Compound, Space group, System, Functional, Remark, Result
CuInZrSe2S, Cmcm, holes in the valence band, HSE06 + SOC, -, peak τ-scaled power factor σS²/τ at 300 K under the constraint abs(S) ≥ 100 μV K⁻¹ 7.1 ×10¹⁰ W/(m K² s)
Ca3B2S6, C2/c, holes in the valence band, HSE06 + SOC, -, peak thermoelectric power factor per relaxation time at 600 K 28 ×10¹⁰ W/(m K² s); peak thermoelectric power factor per relaxation time at 900 K 38 ×10¹⁰ W/(m K² s)
Ca5Ga2Sb6, Pbam, holes, r2SCAN + SOC, "The undoped crystal's own electrons and holes change the coefficient by 10 μV/K or more up to 10¹⁹ per cm³ at 300 K, up to 10²⁰ at 600 K and up to 10²⁰ at 900 K, and the second set's often at heavier doping and lower temperature too. Those values, of which some even have their sign reversed, hang on the gap, and on giving electrons and holes the same relaxation time. r2SCAN usually makes a gap too narrow. HSE06 gives these bands a gap of 0.30 eV", peak thermoelectric power factor per relaxation time at 300 K 11 ×10¹⁰ W/(m K² s); peak thermoelectric power factor per relaxation time at 600 K 17 ×10¹⁰ W/(m K² s); peak thermoelectric power factor per relaxation time at 900 K 16 ×10¹⁰ W/(m K² s)
CuGaSeS, I212121, electrons, HSE06 + SOC, -, peak thermoelectric power factor per relaxation time at 300 K 1.6 ×10¹⁰ W/(m K² s); peak thermoelectric power factor per relaxation time at 600 K 4.2 ×10¹⁰ W/(m K² s); peak thermoelectric power factor per relaxation time at 900 K 7.5 ×10¹⁰ W/(m K² s)